DFT results

crystal & space group & case & theory & remark & result \\
\hline
HoPS & Pnma & - & r2SCAN & 4f levels left out & formation energy relative to the convex hull 0.0 meV/atom; volumetric mass density 6.45 g cm⁻³ \\
Ag5BiSe4 & Immm & - & r2SCAN+SOC & The undoped crystal's own electrons and holes change the coefficient by 10 μV/K or more up to 10¹⁹ per cm³ at 300 K, up to 10²⁰ at 600 K and up to 10²⁰ at 900 K, and the second set's often at heavier doping and lower temperature too. Those values, of which some even have their sign reversed, hang on the gap, and on giving electrons and holes the same relaxation time. r2SCAN usually makes a gap too narrow. HSE06 gives these bands a gap of 0.43 eV & intrinsic c-axis thermopower at room temperature 308 uV/K; intrinsic c-axis thermopower at 600 K -37 uV/K; intrinsic c-axis thermopower at 900 K -113 uV/K \\
La₃InTe₆ (010) & Cmc2₁ & top layer 2 Te, then Te & r2SCAN+rVV10 & - & perpendicular relaxation of the outermost tellurium atoms away from the slab's central plane -0.07 Å \\
LiMn4O8 & P212121 & - & r2SCAN+U & - & zz component of the Li electric-field-gradient tensor in its principal axis system 0.028 ×10²¹ V/m²; asymmetry parameter of the electric field gradient at Li 0.84; magnitude of e²qQ/h at the Li site 0.027 MHz; highest nuclear quadrupole resonance frequency of lithium 0.015 MHz \\
LuICl₂ & C2/m & - & r2SCAN+rVV10 & - & theoretical bandgap energy 4.0 eV \\
Ga₇NAs₆ & R3m & in the unit cell of Ga₇NP₆ & TASK & - & DOS near EF (about ±0.4 eV) 0.026 states/eV per atom \\
Ta₄CrSi₃ & I4/mcm & - & r2SCAN & - & elastic shear modulus 119 GPa; tensile modulus 299 GPa; Poisson ratio 0.26; volumetric mass density 11.8 g cm⁻³; B 206 GPa; universal elastic anisotropy (AU) 0.22 \\
Sr₂Mg₄Au₃In & P-4m2 & - & r2SCAN & - & imaginary part of the interband dielectric function at 0.5 eV 62; imaginary part of the interband dielectric function at 0.75 eV 47; imaginary part of the interband dielectric function at 1 eV 39; imaginary part of the interband dielectric function at 1.25 eV 25; imaginary part of the interband dielectric function at 1.5 eV 22; imaginary part of the interband dielectric function at 2 eV 10 \\